DFT results

With r2SCAN, we obtain for orthorhombic Hf₅ZrSn₂Ge (space group Amm2, no. 38) (ε_[010] = +2.4%, uniaxial) a maximum first-shell bond length around zirconium of 3.297 angstrom and an average transverse strain of -0.720 %.
With r²SCAN+rVV10 with HSE06 band edges, we obtain for the point defect V_{Se} in orthorhombic Mg₂CdSeS₂ (space group Cmc2₁, no. 36) (Δμ at the growth limit of lowest defect ΔHf) a formation energy for EF in the middle of the band gap of 1.93 eV.
Calculations on orthorhombic VMo (space group Imma, no. 74) with r2SCAN yield a V 3d projected DOS at the Fermi level (states/eV per V atom) of 0.78 and a Mo 4d projected DOS at the Fermi level (states/eV per Mo atom) of 0.33.
Calculations on rhombohedral GeSi₆C (space group R3m, no. 160) with r2SCAN yield a formation energy per atom of 0.23 eV atom⁻¹.
With OFR2, we obtain for wurtzite CdS (space group P63mc) (-0.75% uniaxial strain along [1-100]) a strain energy Es of 0.320 meV per atom and a uniaxial tensile stress (negative in compression) of -0.326 GPa.
Calculations on monoclinic Sr₈V₆O₁₉ (space group C2, no. 5) with r²SCAN+U (remark: not an altermagnet) yield a degree of spin polarisation of a current flowing in the best direction of 0.00 %, a largest altermagnetic splitting between spin-up and spin-down bands of 0.00 eV and a mean altermagnetic band splitting of 0.000 eV.
With r2SCAN, we obtain for tetragonal Nb₂AuIn (space group I4/mmm, no. 139) a calculated SOC-corrected band gap of 0.00 eV.
With HSE06, we obtain for hexagonal NiAl₃ (space group P6₃/mmc, no. 194) a near-Fermi-level density of states (DOS, window half-width ≈ 0.2 eV) of 0.323 states/eV per atom.